| Crystal | Space group | Functional | Remark | Result |
|---|---|---|---|---|
| BaVNiP2 | I-4m2 | PBEsol | - | cell volume V 186.6 Å³; number of formula units Z 2 |
| HgSc4As4Se | R3m | SCAN+rVV10 | - | cell volume V (hexagonal axes, Z = 3) 845.0 Å³ |
| MgAg2GeSe4 | I-42m | N12 | - | cell volume V 408.1 Å³; number of atoms in the cell 16 |
| Mn5Rh | P-62m | OFR2 | - | cell volume V (Z = 1) 65.35 Å³ |
| Sb2SeS2 | P2_1 | r²SCAN+rVV10 | - | cell volume V 273.5 Å³; number of atoms in the cell 10 |
| CaLi4P2 | Cmmm | PBEsol | doubtful: two programs disagree under PBEsol | cell volume V (Z = 2) 245.0 Å³; volume per atom 17.50 Å³ |
| AgScO2 | R-3m | PET-OMat-S (machine-learned potential) | - | cell volume V (hexagonal axes) 200.9 Å³; number of atoms in the cell 12 |
| MgScPt | I4mm | HSE06 | - | cell volume V (Z = 2) 111.9 Å³ |
| Ca3AlP3 | P6_3/m | r2SCAN | - | cell volume V (14 atoms) 363.2 Å³ |
| TaRhSi | Pnma | r2SCAN | - | cell volume V (Z = 4) 173.8 Å³ |
| Ge7C3 | Imm2 | GFN1-xTB (tight binding) | - | cell volume V 337.5 Å³; number of atoms in the cell 20 |
| Sr2HfNbSe6 | P4/mmm | MACE-MPA-0 (machine-learned potential) | - | cell volume V (10 atoms) 272.1 Å³ |
| Ca2Ag | Pnma | PBEsol | - | cell volume V (Z = 4) 381.8 Å³; volume per atom 31.81 Å³ |
| GST124 | R3m | r²SCAN+rVV10 | - | cell volume V (hexagonal axes) 656.3 Å³; number of formula units Z 3 |
| rock-salt yttrium monoxide | - | PBEsol | - | cell volume V (Z = 4) 107.5 Å³ |
| CsTiF4 | P4/mmm | r2SCAN | - | cell volume V (6 atoms) 105.9 Å³ |
| LaAuCu2 | R3m | SevenNet-0 (machine-learned potential) | - | cell volume V (hexagonal axes) 244.4 Å³; number of atoms in the cell 12; volume per atom 20.37 Å³ |
| WGeSi | Fmm2 | r2SCAN | - | cell volume V 512.2 Å³; number of formula units Z 12 |
| potassium trifluorostannate(II) | Pmmn | r²SCAN+rVV10 | - | cell volume V (Z = 2) 188.6 Å³ |
| KFeS2 | C2/c | PBEsol | - | cell volume V (16 atoms) 364.9 Å³ |
| CaV4O6 | C2/c | r²SCAN+U | - | cell volume V (44 atoms) 456.7 Å³ |
| Cd6S5Se | P3m1 | WC | - | cell volume V 302.1 Å³; number of atoms in the cell 12 |
| tantalum(IV) sulfide | Fmm2 | r²SCAN+D3(BJ) | - | cell volume V (12 atoms) 235.9 Å³ |
| indium monosulfide | I4/mmm | r²SCAN+rVV10 | - | cell volume V 176.2 Å³; number of atoms in the cell 8 |